Simulation summary

According to DFT (r2SCAN), Zr9Re4P (space group P63/mmc) has a ΔEf of -0.45 eV atom⁻¹. At the DFT (r2SCAN) level, CaLa2Sn2 (space group P4/mbm) shows an electron count per formula unit in the interstitial region of 0.29. According to hybrid DFT (HSE06), W4ON5 (space group Cm) has a max. atomic moment of 0.39 Bohr magnetons, a μ_0M_s of 0.00 T and a FM stabilisation energy against the most favourable competing order of -0.9 meV per magnetic atom. According to r²SCAN+rVV10, Cmcm FeAl6(111) on R-3c AlF3(01-12) has a shortest film–substrate distance of 1.77 angstrom and an interface dipole Δ of -0.946 eV. At the r²SCAN+rVV10 level, FrSnP (space group P63mc) shows a valence-band separation Ev1 − Ev2 of 1.10 eV. When MoO3 (phase not stated) is measured, the formation enthalpy is -745.6 kJ/mol (298 K, nonstoichiometric compound). At the r²SCAN+rVV10 level, MoO3 (space group Pc) shows a ΔEf of -2.01 eV atom⁻¹. According to r²SCAN with HSE06's shift, non-crystalline Sb0.4Te0.27Se0.33 (remark: a learned potential made the glass; this method failed a lab check: Tauc gap, between like materials) has a computed Eg (Tauc) of 0.986 eV. According to MACE-MPA-0 (machine-learned potential), Lu2Sc3AgSe8 (space group R3m) has a minimum optical phonon frequency ω_min at the Γ point (imaginary modes negative) of 46.67 cm⁻¹. According to r²SCAN+rVV10, non-crystalline Si-H (24 at.% H, balance Si, 2.041 g/cm3) (remark: a learned potential made the glass) has a cv (harmonic, 500 K) of 0.960 J/g·K and a cv (harmonic, 600 K) of 0.998 J/g·K. At the HSE06 with spin–orbit coupling level, mobile holes (h⁺) in B-type Sc2O3 shows a Seebeck coefficient S at T = 600 K and doping concentration 1e+18 cm⁻³ of 725 uV/K, a Seebeck coefficient S at T = 600 K and doping concentration 1e+19 cm⁻³ of 527 uV/K, a Seebeck coefficient S at T = 600 K and doping concentration 1e+20 cm⁻³ of 333 uV/K and a Seebeck coefficient S at T = 600 K and doping concentration 1e+21 cm⁻³ of 167 uV/K. At the r²SCAN+rVV10 level, ScSeS (space group P-1) shows a computed Eg^dir of 1.26 eV. At the DFT (r2SCAN) level, Y8Al (space group I4/mmm) shows a ρλ product along the least favorable axis of 45.3 ×10⁻¹⁶ Ω m².